We ran LDA on rocksalt NaBr and found that its cell volume (Z = 4) is 194.1 Å³.

When As3 Bi1 Lu6 Sb2 in #12 is calculated with PBEsol, the volume of the conventional unit cell is 594.0 Å³, the number of formula units Z is 2 and the volume per atom is 24.75 Å³.

When Ca4 P5 Pd5 in #63 is calculated with r2SCAN+rVV10, the cell volume is 1030 Å³ and the number of atoms in the cell is 56.

We ran PET-MAD-S 1.6 (machine-learned potential) on Br3 K6 N1 in #225 and found that its cell volume V is 1538 Å³ and its number of atoms in the cell is 40.

We ran r2SCAN+rVV10 on BaZnSe2 in Pnma and found that its unit cell volume (Z = 4) is 444.2 Å³.

When Al1 C3 Nb6 Si2 in #63 is calculated with r2SCAN, the volume of the unit cell is 675.1 Å³, the number of atoms in the cell is 48 and the volume per atom is 14.06 Å³.

We ran MACE-MPA-0+D3(BJ) (machine-learned potential) on O6 Pb1 Sr2 Ti1 in #87 and found that its volume of the unit cell (20 atoms) is 268.5 Å³.

We ran r2SCAN+rVV10 on Cs1 Se2 U1 in #194 and found that its conventional cell volume (Z = 2) is 268.4 Å³ and its volume per atom is 33.55 Å³.

When Hf2 Te6 Ti1 in #164 is calculated with rVV10, the unit-cell volume (9 atoms) is 271.6 Å³.

We ran HSE06 on Ir1 Si1 Zr1 in #189 and found that its volume of the conventional unit cell (Z = 3) is 147.9 Å³.

When Co3 Li1 Ni4 Si14 in #12 is calculated with r2SCAN, the unit-cell volume (44 atoms) is 542.5 Å³.

When C1 Co1 Mg1 Rh2 in #123 is calculated with r2SCAN, the unit cell volume (5 atoms) is 62.05 Å³ and the volume per atom is 12.41 Å³.

When TiP2O6F2 in P-3m1 is calculated with HSE06+D3, the cell volume is 142.0 Å³ and the number of formula units Z is 1.

We ran r2SCAN on Ag1 Ni2 Sc3 in #123 and found that its unit cell volume is 102.4 Å³ and its number of formula units Z is 1.

We ran PBE on Ca1 O6 Sr1 Zr2 in #123 and found that its cell volume V (10 atoms) is 143.4 Å³.

When As1 Hf1 Se1 in #129 is calculated with r2SCAN+rVV10, the conventional cell volume (Z = 2) is 115.7 Å³.

We ran HSE06 on La16InGa15O48 in R-3 and found that its volume of the unit cell (hexagonal axes) is 2851 Å³ and its number of formula units Z is 3.

We ran PBEsol on Cu1 Ga1 Pt2 in #139 and found that its unit-cell volume is 110.1 Å³, its number of formula units Z is 2 and its volume per atom is 13.76 Å³.

We ran BLYP on LaCsSeTe in R3m and found that its unit-cell volume (hexagonal axes) is 514.2 Å³ and its number of atoms in the cell is 12.

When Ga2 O6 Sr3 in #4 is calculated with r2SCAN, the volume of the conventional unit cell is 383.9 Å³ and the number of atoms in the cell is 22.

We ran r2SCAN on Al3 Cu2 Ir1 in #65 and found that its unit cell volume (Z = 2) is 157.1 Å³.

We ran r2SCAN on Ho2 Pt1 Ru1 in #139 and found that its volume of the conventional unit cell is 315.7 Å³, its number of atoms in the cell is 16 and its volume per atom is 19.73 Å³.

We ran r2SCAN on Nb2S in P4/nmm and found that its unit cell volume is 105.9 Å³, its number of formula units Z is 2 and its volume per atom is 17.65 Å³.

When MgPt2Ga in I4/mmm is calculated with r2SCAN, the cell volume V (8 atoms) is 119.4 Å³.

We ran PBEsol on Ir1 Ni3 in #44 and found that its cell volume V is 91.96 Å³, its number of atoms in the cell is 8 and its volume per atom is 11.50 Å³.

We ran HSE06 on Ge1 Pt1 Si1 Zr2 in #87 and found that its volume of the conventional unit cell (Z = 8) is 686.4 Å³.

When Te1 Zn1 is calculated with PET-MAD-S 1.6 (machine-learned potential), the volume of the conventional unit cell is 228.3 Å³, the number of formula units Z is 4 and the volume per atom is 28.54 Å³.

When Al3 Cu1 Ti4 in #123 is calculated with optB86b-vdW, the unit cell volume (Z = 1) is 123.7 Å³.

We ran r2SCAN on GaSi3Sn4Bi4 in Cm and found that its unit cell volume is 641.2 Å³ and its number of atoms in the cell is 24.

When Ni1 Ru1 Si2 in #4 is calculated with PET-OMat-S (machine-learned potential), the volume of the conventional unit cell is 98.04 Å³, the number of atoms in the cell is 8 and the volume per atom is 12.25 Å³.

We ran HSE06 on Ag2 Au1 In1 Sc4 in #166 and found that its conventional cell volume (hexagonal axes) is 493.8 Å³ and its number of formula units Z is 3.

When Ni2GaSnAl in P2/m is calculated with r2SCAN, the cell volume V is 149.1 Å³ and the number of atoms in the cell is 10.